Calculated properties

HfPt3Al (C2/m) by r2SCAN meta-GGA → density of states at the Fermi level 0.30 per eV per atom
KNiPO4 (Pna21) by r2SCAN+U → Néel temperature T_N 15 K, mean-field ordering temperature 27 K, Weiss temperature θ_W -19 K, width of the magnon spectrum 7.8 meV, spin-wave velocity along the fastest direction 2.4 km/s, min. magnon speed 1.9 km/s
Zr2LiAu (P4/mmm), keeping the Zr2PdAu lattice by HSE06 hybrid DFT → N(E) within ~0.2 eV of E_F 0.834 states/eV per atom, Fermi velocity averaged over the Fermi surface 4.293 10⁵ m/s
Cs2HgCoCl6 (Fm-3m) by HSE06 hybrid DFT → calculated direct band gap 1.90 eV, calculated band gap including spin-orbit coupling 1.88 eV
Ba3Sc(CO3)F7 (Cmcm), Cl on O's site, site 8g at 0.1 0.59 0.25 by DD-RSH-CAM (remark: further charges may be stable) → (+1/-1) level relative to the valence band maximum 5.85 eV, (+1/-1) level's depth below the conduction band minimum 4.59 eV
RbSm2CuS4 (Cmcm) by r2SCAN meta-GGA → Frohlich constant for electrons 1.77, stabilisation energy of the electron polaron 58 meV, electron polaron effective mass 0.95 m_0, valence-band Fröhlich constant 2.13, hole polaron stabilization energy 71 meV, hole polaron effective mass 1.6 m_0
C6H15AgF6N3P (P-1) by r2SCAN+rVV10 → modulus of rigidity (G) 7.5 GPa, modulus of elasticity in tension 20.0 GPa, negative ratio of transverse to axial strain 0.33, theoretical density 2.34 g cm⁻³, modulus of hydrostatic compression 18.3 GPa, elastic anisotropy (universal index) 0.45
Hg2Zn3S2Te3 (R3m) by DFT (PBEsol) → lowest zone-centre optic mode frequency (negative when imaginary) 18.35 cm-1
LiCoPO4 (C2/c) by r2SCAN+U and HSE06 → ν of the strongest IR band 929 cm-1, band strength A of the most intense IR absorption 1112 km/mol, total infrared intensity 4675 km/mol, largest ω_LO among the polar modes 1166 cm-1
Nb4W (I4/m), +0.75% biaxial strain in the (001) plane by r2SCAN meta-GGA → N(E) within ~0.2 eV of E_F 1.137 states/eV per atom, ΔE vs. the undeformed cell 1.449 meV per atom, average of the two in-plane principal stresses (tension taken as positive) 1.598 GPa
rock-salt NaBr (Fm-3m) by r2SCANh → calculated direct band gap 5.61 eV; vs experimental value: band gap = 7.5 eV (NaCl structure)
MgAg4Zn3 (P4/mmm) by r2SCAN meta-GGA → reflectance trough wavelength 540 nm, dip reflectance 56 %
K2CuSb (Cmcm) by r2SCAN+rVV10 → m*_h,∥c 1.6 m_0, effective mass of holes in the a direction 2.0 m_0, m*_h,b 2.2 m_0
MgLa2CoAu (P4/mmm) by AM05 → N(E) within ~0.2 eV of E_F 0.610 states/eV per atom
SrZrO3 (Pnma), (001) surface by r2SCAN meta-GGA → surface energy per unit area 1.31 J m-2
LiRaCuF6 (P312) by r2SCAN meta-GGA → zz component of the Li electric-field-gradient tensor in its principal axis system 0.015 ×10²¹ V/m², asymmetry parameter η of the Li EFG tensor 0.00, Li quadrupolar coupling constant C_Q (absolute value) 0.015 MHz, highest Li NQR frequency 0.007 MHz, zz component of the Ra electric-field-gradient tensor in its principal axis system -26.8 ×10²¹ V/m², asymmetry parameter η of the Ra EFG tensor 0.00